| crystal | space group | method | result |
|---|---|---|---|
| Cs | Im-3m | revPBE | cell volume V 258.8 Å³; number of atoms in the cell 2 |
| CoFeO(PO4) | Pnma | r2SCAN+U | unit cell volume (Z = 4) 351.0 Å³ |
| Zn6Sb3As | R-3m | MACE-MPA-0 (machine-learned potential) | unit-cell volume (hexagonal axes) 747.4 Å³; number of formula units Z 3; volume per atom 24.91 Å³ |
| antifluorite Rb2Te | Fm-3m | r2SCAN+rVV10 | cell volume 612.0 Å³; number of atoms in the cell 12 |
| half-Heusler MgCuSb | - | r²SCAN | unit-cell volume 236.8 Å³; number of formula units Z 4 |
| MoAl | Cmmm | r²SCAN | unit cell volume (4 atoms) 60.52 Å³; volume per atom 15.13 Å³ |
| Zn5Cd3Hg2Se2Te8 | Pm | PBEsol | cell volume 593.3 Å³; number of formula units Z 1; volume per atom 29.67 Å³ |
| ordered Al0.25Ga0.75N | P-43m | WC | volume of the unit cell 90.19 Å³; number of atoms in the cell 8 |
| intermetallic Ni3Pt4Al2 | C2/m | r²SCAN | conventional cell volume 239.6 Å³; number of atoms in the cell 18; volume per atom 13.31 Å³ |
| lanthanum molybdenum oxide LaMoO3 | Pnma | r2SCAN+U | unit cell volume 269.2 Å³; number of formula units Z 4 |
| InAlP2 | Pmmn | MACE-MPA-0 (machine-learned potential) | cell volume 149.4 Å³; number of atoms in the cell 8; volume per atom 18.68 Å³ |
| ordered W0.5Mo0.5Te2 | Pmma | rev-vdW-DF2 | volume of the unit cell (12 atoms) 307.6 Å³ |